Simulation summary

monoclinic CuTlAsO$_4$ (C2/c, #15) | r2SCAN | energy separation to the next valence band of the same spin 0.00 eV
tetragonal CuPN$_2$ (I-42d, #122), $\mathrm{V_{Cu}}$ | r2SCAN with HSE06 band edges (remark: further charges may be stable) | ZPL energy for electron capture by the 0 charge state 2.74 eV | Franck-Condon shift d$_{FC}$ for capture of an electron by a center of charge 0 0.27 eV | mean phonon energy ħω for electron capture at q = 0 93 meV | lower bound on the Huang–Rhys factor S for electron capture in charge state 0 2.9 | classical barrier for electron capture by multiphonon emission at a center of charge 0 5.67 eV | emission peak energy for radiative electron capture in charge state 0 2.47 eV
Cs4ScNp3S8 (R-3m), 237Np Mössbauer spectrum | r2SCAN+rVV10 | Np Mössbauer shift δ (w.r.t. NpAl$_2$) 21 mm/s
Fr₃Lu(PO₄)₂ (P3̄m1, #164), N incorporated on the O sublattice, site 6i at 0.19 0.81 0.64 | HSE06 | E(+/0) - E$_{VBM}$ 1.42 eV | E$_{CBM}$ - E(+/0) 4.66 eV | E(0/-) - E$_{VBM}$ 2.72 eV | E$_{CBM}$ - E(0/-) 3.36 eV
monoclinic Co$_2$La$_8$N (C2/m, #12) | r2SCAN | ΔH$_f$ -0.25 eV atom⁻¹
orthorhombic CsPo (Pbam, #55), +2% biaxial strain in the (001) plane | PBEsol | atomic volume 45.8 Å³/atom
Fe3TlCd2 (P4/mmm) | PBEsol | ΔH$_f$ 0.48 eV atom⁻¹
monoclinic AlMnBeBO$_6$ (P2$_1$/c, #14) | r2SCANh | calculated band gap E$_g$ 2.87 eV
K2NaRuF6 (P21/c) | r2SCAN | E_above_hull 0.0 meV/atom | atomization energy per atom 4.08 eV atom⁻¹ | crystal density 3.60 g cm⁻³
La$_2$SiO$_5$(100) [P2$_1$/c]/ScAlN$_2$(110) [Pmc2$_1$] [wurtzite (10-10)] heterojunction | r2SCAN+rVV10 with HSE06 band edges | E$_v$(La$_2$SiO$_5$) - E$_v$(ScAlN$_2$) -1.68 eV | E$_c$(La$_2$SiO$_5$) - E$_c$(ScAlN$_2$) 0.354 eV
double perovskite MoCaBa$_2$O$_6$ | the study of doping limits (r2SCAN, against HSE06's band edges) | n-type pinning energy below the CBM -0.86 eV
rhombohedral Zn$_5$CdMgSe$_7$ (R3m, #160) | PBEsol+U | calculated band gap E$_g$ 1.20 eV